GGA-PBE run on orthorhombic Al2As3In (Cmc21) finished: transverse speed of sound in a polycrystal = 2.795 km/s, elastic Debye temperature = 315.2 K
GGA-PBEsol run on Pt2Mo-type VNi2 (Immm) finished: transverse speed of sound in a polycrystal = 3.416 km/s, elastic Debye temperature = 512.2 K
GGA-PBEsol run on AsGa, +4.5% biaxial strain in the (001) plane finished: transverse speed of sound in a polycrystal = 2.785 km/s, elastic Debye temperature = 318.9 K; vs measured: unstrained AsGa (F-43m): transverse speed of sound 3.35 km/s (300 K), Debye temperature 360 K (effective value at 300 K)
GGA-PBEsol run on tetragonal ordered Cs0.5Rb0.5Cl (P4/mmm) finished: transverse speed of sound in a polycrystal = 1.530 km/s, elastic Debye temperature = 150.8 K
PET-MAD-S 1.6 (machine-learned potential) run on monoclinic S5Se2TeZn8 (Pm) finished: transverse speed of sound in a polycrystal = 2.584 km/s, elastic Debye temperature = 309.4 K
GGA-PBEsol run on NaInSe2 (R-3m), -3.6% biaxial strain in the (0001) plane finished: transverse speed of sound in a polycrystal = 2.308 km/s, elastic Debye temperature = 270.4 K
PET-OMAD-S (machine-learned potential) run on cubic Mo3Ta (Fm-3m) finished: transverse speed of sound in a polycrystal = 2.617 km/s, elastic Debye temperature = 348.8 K